Simulation summary

Task: estimate the GGA-PBEsol result for TiMoGe2Si2 (Amm2).
Answer: lowest zone-center optical phonon frequency (negative if imaginary) 135.0 cm⁻¹

Task: estimate the r²SCAN result for monoclinic nickel tungstate (remark: not the ground state).
Answer: lowest zone-center optical phonon frequency (negative if imaginary) 96.29 cm⁻¹

Task: estimate the GGA-PBEsol result for Hf3VN (Pm-3m).
Answer: lowest zone-center optical phonon frequency (negative if imaginary) 115.5 cm⁻¹

Q: What does PET-OMat-S (machine-learned potential) give for Rh3PtGa2 (P-3m1)?
A: The lowest zone-center optical phonon frequency (negative if imaginary) is 80.97 cm⁻¹.

Q: What does GGA-PBEsol give for GeSi2C2Sn (P3m1)?
A: The lowest zone-center optical phonon frequency (negative if imaginary) is 90.33 cm⁻¹.

Q: What does r²SCAN give for Ag2GaBSSe3 (P1) ((001) biaxial strain, ε = +2%)?
A: The lowest zone-center optical phonon frequency (negative if imaginary) is 31.46 cm⁻¹, the average electronic part of the relative permittivity is 7.613 and the zero-frequency electronic refractive index (directional average) is 2.759.

Q: What does LDA give for Na2BiIO6 (Fm-3m)?
A: The lowest zone-center optical phonon frequency (negative if imaginary) is -188.6 cm⁻¹.

Q: What does PET-OMat-S (machine-learned potential) give for SrZn5 (P6/mmm)?
A: The lowest zone-center optical phonon frequency (negative if imaginary) is 76.98 cm⁻¹.